Calculated properties

Task: estimate the SevenNet-0 (machine-learned potential) result for InAlS3 (space group Pm-3m).
Answer: longitudinal speed of sound in a polycrystal 4.651 km/s, transverse speed of sound in a polycrystal 1.551 km/s and elastic Debye temperature 191.1 K